Computed values

r2SCAN+rVV10 gives monoclinic ScMn3P3 in Cm, monoclinic a total magnetic moment of 0.71 μB/formula unit.
DFT (r2SCAN) gives hexagonal NaMg2Hf2Ta in P-6m2, hexagonal a total magnetic moment of 0.00 μB/formula unit.
r2SCAN+rVV10 predicts that orthorhombic LuBiS3 in Pnma, orthorhombic has a total magnetic moment of 0.00 μB/formula unit.
DFT (r2SCAN) gives rhombohedral LiFe2Pd4Cu in R-3m, rhombohedral a total magnetic moment of 7.75 μB/formula unit.
DFT (r2SCAN) predicts that Au4O5Te in I-4m2 has a total magnetic moment of 0.00 μB/formula unit.
DFT (r2SCAN) gives hexagonal boron nitride in P-6m2, hexagonal a total magnetic moment of 0.03 μB/formula unit.
r2SCAN+rVV10 gives orthorhombic Cs2GeTe4 in Pnma, orthorhombic a total magnetic moment of 0.00 μB/formula unit.
DFT (r2SCAN) predicts that tetragonal dysprosium orthoarsenate in I41/amd, tetragonal (remark: 4f moments left out) has a total magnetic moment of 0.00 μB/formula unit.
DFT (r2SCAN) gives rhombohedral bismuth iron oxide in R3m, rhombohedral (remark: other calculations of this phase find no net moment) a total magnetic moment of 4.50 μB/formula unit.
r2SCAN+rVV10 predicts that Mg2In3Te5 in Immm has a total magnetic moment of 0.00 μB/formula unit.
rev-vdW-DF2 gives beta-plumbous oxide in Pbcm, orthorhombic a total magnetic moment of 0.00 μB/formula unit.
DFT (r2SCAN) predicts that trigonal Ag4ZrSnS6 in P3, trigonal has a total magnetic moment of 0.00 μB/formula unit.
AM05 predicts that orthorhombic YMn2Si2 in Fmmm, orthorhombic (remark: another spin order may be lower) has a total magnetic moment of 3.67 μB/formula unit.
DFT (r2SCAN) predicts that cubic CaZrFe4 in F-43m, cubic (remark: another spin order may be lower) has a total magnetic moment of 6.83 μB/formula unit.
DFT (r2SCAN) gives cubic RbHgCdF6 in F-43m, cubic (remark: the magnetic order is undecided) a total magnetic moment of 0.27 μB/formula unit.
DFT (r2SCAN) predicts that monoclinic VRuPt3 in C2/m, monoclinic has a total magnetic moment of 0.00 μB/formula unit.
rev-vdW-DF2 predicts that alpha-MnS in Fm-3m (remark: not the ground state) has a total magnetic moment of 4.28 μB/formula unit.
r2SCAN+rVV10 gives monoclinic uranyl sulphate in C2/m, monoclinic a total magnetic moment of 0.00 μB/formula unit.
DFT (r2SCAN) predicts that μ-Nb6Co7 (remark: the magnetic order is undecided) has a total magnetic moment of 0.00 μB/formula unit.
r2SCAN+U gives Cs2AgCeBr6 in Fm-3m a total magnetic moment of 1.0 μB/formula unit.
r2SCAN+rVV10 gives hexagonal rubidium iodide in P63/mmc, hexagonal a total magnetic moment of 0.00 μB/formula unit.
hybrid DFT (HSE06) gives KYW2O8 in P4/nnc a total magnetic moment of 0.00 μB/formula unit.
DFT (r2SCAN) predicts that cubic Nb3Al2N in P4132, cubic has a total magnetic moment of 0.00 μB/formula unit.
r2SCAN+rVV10 predicts that rhombohedral SrLaAsTe in R3m, rhombohedral has a total magnetic moment of 0.00 μB/formula unit.
DFT (r2SCAN) gives tetragonal Tb5Ga3 in I4/mcm, tetragonal (remark: 4f moments left out) a total magnetic moment of 0.00 μB/formula unit.
DFT (r2SCAN) gives tetragonal Fe2AgGa3 in P4/mmm, tetragonal (remark: another spin order may be lower) a total magnetic moment of 3.80 μB/formula unit.
DFT (r2SCAN) gives Ni2BiSbO8 in Imm2 (remark: another spin order may be lower) a total magnetic moment of 2.00 μB/formula unit.
DFT (r2SCAN) predicts that hexagonal IrAl3 in P63/mmc, hexagonal has a total magnetic moment of 0.00 μB/formula unit.
hybrid DFT (HSE06) gives Ba3PbMn4O12 in P-3m1 (remark: not the ground state) a total magnetic moment of 12.0 μB/formula unit.
DFT (LDA) predicts that hexagonal V2SbTe2 in P63/mmc, hexagonal (remark: another spin order may be lower) has a total magnetic moment of 2.28 μB/formula unit.
DFT-PBEsol predicts that tetragonal La3TiAl2O9 in P4/mmm, tetragonal (remark: another spin order may be lower) has a total magnetic moment of 0.69 μB/formula unit.
DFT (r2SCAN) gives LaPdSi2 in Cmcm a total magnetic moment of 0.00 μB/formula unit.